Formula; Space group; Case; Functional; Remark; Result
Zn3Sb2; C2/m; -; r2SCAN + SOC; The undoped crystal's own electrons and holes change the coefficient by 10 μV/K or more up to 10²⁰ per cm³ at 300 K, up to 10²⁰ at 600 K and up to 10²⁰ at 900 K, and the second set's often at heavier doping and lower temperature too. Those values, of which some even have their sign reversed, hang on the overlap, and on giving electrons and holes the same relaxation time. r2SCAN can close a real gap. HSE06 gives these bands no gap; "smallest principal value of intrinsic σ/τ at 300 K 2.0 ×10¹⁸ per Ω m s; smallest principal value of intrinsic σ/τ at 600 K 2.5 ×10¹⁸ per Ω m s; smallest principal value of intrinsic σ/τ at 900 K 3.6 ×10¹⁸ per Ω m s"
SnZn2PtBa; I4mm, #107; -; r²SCAN; -; "Sn 5s orbital occupancy per atom 1.7; DOS-weighted average of E − E_F over occupied Sn 5s states -7.30 eV; Sn 5p orbital occupancy per atom 3.7; DOS-weighted average of E − E_F over occupied Sn 5p states -2.38 eV"
Ni4YGe; Cmmm, #65; -; r²SCAN; metallic, and in good metals electrons carry most of the heat; "bulk-to-shear modulus ratio 2.22; longitudinal acoustic velocity 5.69 km s⁻¹; speed of sound (transverse waves) 3.02 km s⁻¹; average speed of sound 3.37 km s⁻¹; Debye characteristic temperature 419 K; lower limit of lattice thermal conductivity 1.1 W/(m K)"
CdGeN2; Pna21; electrons; HSE06 + SOC; -; "largest ratio of power factor to scattering time at 300 K 1.7 ×10¹⁰ W/(m K² s); largest ratio of power factor to scattering time at 600 K 4.8 ×10¹⁰ W/(m K² s); largest ratio of power factor to scattering time at 900 K 8.6 ×10¹⁰ W/(m K² s)"
CaB4S7; Pmn21, #31; S(B), 4b lattice site, (x, y, z) = (0.12, 0.67, 0.37), growth limit where this defect forms most easily; r2SCAN with HSE06 band edges; further charges may be stable; "ΔE_f(q = +3) with the Fermi energy at the VBM 0.84 eV; ΔE_f(q = +2) with the Fermi energy at the VBM 1.29 eV; ΔE_f(q = +1) with the Fermi energy at the VBM 1.97 eV; ΔE_f(q = 0) with the Fermi energy at the VBM 3.31 eV; ΔE_f(q = -1) with the Fermi energy at the VBM 4.95 eV; ΔE_f(q = -2) with the Fermi energy at the VBM 7.95 eV"
Ga2TiMg; P4/mmm, #123; -; optB88-vdW; -; theoretical electronic band gap 0.00 eV
BaWO4(001) (I41/a) grown on ZnGa2O4(100) (Fd-3m); -; -; r2SCAN+rVV10; -; "shortest film–substrate distance 1.98 Å; interface dipole -0.97 eV"
Ta3Si; P42/n, #86; T/K = 600; r²SCAN; "metallic, and in good metals electrons carry most of the heat; by PBEsol, their part is 5.5 W/(m K) at 300 K; the lattice part leaves out scattering by electrons, so may be too high"; "intragranular κ_lat along the a axis (grain size 100 nm) 3.6 W/(m K); b-axis κ_ph within one 100 nm crystallite 3.6 W/(m K); grain-interior phonon thermal conductivity parallel to c at 100 nm grain size 4.4 W/(m K)"
MnV5O12; P2/c; -; HSE06, on the structure from r2SCAN+U, of the electrons alone, at long wavelengths; -; "Δn 0.458; refractive index (RI) 2.790"
CrVO4-type VPO4; -; -; HSE; -; theoretical direct band gap 3.21 eV
Pu2AgO8; C2/m, #12; -; HSE; -; theoretical electronic band gap 1.49 eV
Ir3RhFe3; P63/m, #176; -; r²SCAN; -; magnitude of m_s(Fe) with SOC 3.15 μB